First-principles data

r2SCAN meta-GGA predicts that CuMgP (space group F-43m, cubic) has an E(ZrBeSi-type) − E(this structure) of -60 meV atom⁻¹.